- CrFe₄Rh₅ [P4/mmm, tetragonal]: DFT-r2SCAN Drude plasma frequency 3.67 eV, √⟨v_F²⟩ 3.24 ×10⁵ m/s, bulk resistivity × electron mean free path 15.0 ×10⁻¹⁶ Ω m², min. plasma freq. 3.07 eV, highest plasma frequency ωp in any direction 3.94 eV, resistivity scaling figure of merit ρλ for the best axis 12.2 ×10⁻¹⁶ Ω m²
- ZnSnN₂ [P3m1, trigonal], temperature: 300, mass of: Sn, mass: 178.5: Boltzmann equation in r²SCAN, with Sn's mass set to 178.5 orientation-averaged phonon thermal conductivity at 300 K from the Boltzmann transport equation using r²SCAN and a modified mass for one element 7.69 W/(m·K), maximum directional κL at 300 K from the r2SCAN phonon Boltzmann transport equation with one element's mass modified 8.08 W/(m·K), κ_lat along the lowest-conductivity axis (T = 300 K, BTE, r²SCAN, mass of one atomic species changed) 7.50 W/(m·K), κL,max/κL,min at 300 K (r²SCAN, BTE, mass of one element modified) 1.08, direction-averaged κL at 300 K without isotope scattering (r2SCAN phonon BTE, modified atomic mass for one element) 7.82 W/(m·K), average phonon linewidth-to-frequency ratio at 300 K from the r2SCAN Boltzmann transport equation with the mass of one element modified 5.18 %
- Sr₄RhTaO₈ [Cmmm, orthorhombic]: DFT-r2SCAN electron effective mass along a 0.32 m_0, me* along c 0.32 m_0
- KCdAu₃(CN)₆ [P312, trigonal]: DFT-r2SCAN averaged K self-IFC 37 N/m, averaged Cd self-IFC 106 N/m, averaged Au self-IFC 192 N/m, averaged C self-IFC 727 N/m, averaged N self-IFC 649 N/m
- Na₅Nd₄Si₄O₁₆F [I4̄, tetragonal], missing oxygen atom, site 8g at 0.05 0.18 0.22, in the growth that favours it most: r²SCAN with HSE06 band edges (remark: further charges may be stable) E_f(q = +2, EF = E_VBM) -6.28 eV, E_f(q = +1, EF = E_VBM) -2.14 eV, E_f(q = 0, EF = E_VBM) 1.03 eV
- YAgSn₃ [Pbcm, orthorhombic]: DFT-r2SCAN g(EF) 0.43 per eV per atom
- DyZn₂ [Imma, orthorhombic]: DFT-r2SCAN single-axis rms displacement u_rms (Dy, 298 K) 0.091 Å, single-axis rms displacement u_rms (Zn, 298 K) 0.096 Å
- Ti₄Ga₃Al [Pmm2, orthorhombic], on the lattice of Zr4Ga3Al: optB86b-vdW N(E) within ~0.2 eV of EF 0.987 states/eV per atom
- PdAu₅In₂ [Pbam, orthorhombic]: DFT-r2SCAN avg. Bader vol. (Pd) 16.9 Å³, avg. Bader vol. (Au) 19.2 Å³, avg. Bader vol. (In) 15.3 Å³
- CaPd₄SnP₂ [P4/mmm, tetragonal]: DFT-r2SCAN reflectivity at 450 nm 32 %, reflectivity at 550 nm 48 %, reflectivity at 633 nm 56 %, reflectivity at 650 nm 57 %
- MgPt6Sb [P4/mmm]: DFT-r2SCAN real part of the relative permittivity at 633 nm 6.6, imaginary relative permittivity (2nk) at 633 nm 35
- β-Al0.5In0.25Ga1.25O3/β-Ga2O3 on β-Al0.75Ga1.25O3(010): a dielectric-dependent hybrid with spin–orbit coupling (remark: this method failed a lab check: barrier for holes) VBO (β-Al₀.₅In₀.₂₅Ga₁.₂₅O₃ relative to β-Ga₂O₃) 0.167 eV
- NbW3CN3 [P-6m2]: DFT-PBEsol lowest optical-branch frequency at the BZ center (negative for an imaginary mode) 150.7 cm⁻¹, phonon-limited in-plane resistivity ρab at 300 K 20.94 μΩ-cm, phonon-induced electrical resistivity in the c direction at 300 K 15.91 μΩ-cm, dimensionless electron–phonon coupling λel-ph 0.496, 300 K electron mean free path 7.114 nm
- AlSi2Bi [P2221]: r²SCAN+rVV10 total magnetic moment per atom 0.00 Bohr magnetons per atom
- SbP₂O₆ [Cmcm, orthorhombic], (111)-oriented surface, terminated by a half-occupied layer of O, with PO beneath: DFT-r2SCAN surface energy γ 0.27 J m-2
- PtCuAl₄ [P4/mmm, tetragonal]: DFT-r2SCAN (remark: metallic, and in good metals electrons carry most of the heat) ratio of bulk to shear moduli (K/G) 2.28, longitudinal sound velocity 5.57 km/s, S-wave velocity VS 2.93 km/s, Debye velocity 3.28 km/s, Debye temperature θD 383 K, lower limit of lattice thermal conductivity 0.98 W/(m·K)
- RbCuSb₂Se₄·H₂O [Pnma, orthorhombic]: DFT-r2SCAN EFG tensor eigenvalue Vzz for Rb -3.96 ×10²¹ V/m², EFG asymmetry (Rb) 0.59, unsigned quadrupole coupling constant (QCC) of Rb 12.8 MHz, highest NQR transition frequency for Rb 6.76 MHz, EFG tensor eigenvalue Vzz for Cu 2.46 ×10²¹ V/m², EFG asymmetry (Cu) 0.34
- hexagonal WC(101̄0) on top of hexagonal AuSn(101̄0): r²SCAN+rVV10 work of interfacial separation 1.63 J m-2, closest atomic contact across the interface 2.18 Å, Φ(WC) − Φ(AuSn) 1.14 eV
- Mo₄Al [I4/m, tetragonal]: DFT-r2SCAN EFG tensor eigenvalue Vzz for Mo -3.10 ×10²¹ V/m², EFG asymmetry (Mo) 0.68, unsigned quadrupole coupling constant (QCC) of Mo 1.65 MHz, highest NQR transition frequency for Mo 0.460 MHz, EFG tensor eigenvalue Vzz for Al 1.04 ×10²¹ V/m², EFG asymmetry (Al) 0.00
- Ti₂PtNiCu₂Al₂ [P4̄m2, tetragonal]: DFT-PBEsol lowest optical-branch frequency at the BZ center (negative for an imaginary mode) 68.04 cm⁻¹, phonon-limited in-plane resistivity ρab at 300 K 63.95 μΩ-cm, phonon-induced electrical resistivity in the c direction at 300 K 66.22 μΩ-cm, dimensionless electron–phonon coupling λel-ph 0.362, 300 K electron mean free path 3.833 nm
- W3MoSe4S4 [P3m1], at 300 K: r²SCAN+rVV10 median phonon group velocity (heat-carrying modes, κ_max direction) 2.4 km/s, median lifetime of the phonons responsible for heat conduction along the easiest heat-flow direction 57 ps
- ZrS₂ [P6₃mc, hexagonal]: r²SCAN+rVV10 energy above the convex hull 0.0 meV per atom, cohesion energy 5.84 eV atom⁻¹, mass per unit volume 3.72 g/cm³ [experiment: ZrS2 (P-3m1): cohesive energy 5.98 eV per atom (heats of formation); ZrS2 (hexagonal, P-3m1): density 3.87 g/cm³]
- InGa₂AlAs₂P₂ [P2, monoclinic]: DFT-r2SCAN maximum zone-centre phonon frequency ω_max of the modelled cell 403.4 cm⁻¹, ΔH_mix relative to InGa₂AlP₄ (P4̄2m) and InGa₂AlAs₄ (P4̄2m) 6.983 meV per atom
- Sr₂Cu₄InGa₃ [P4̄m2, tetragonal]: DFT-r2SCAN real part of the relative permittivity at 633 nm -15, imaginary relative permittivity (2nk) at 633 nm 15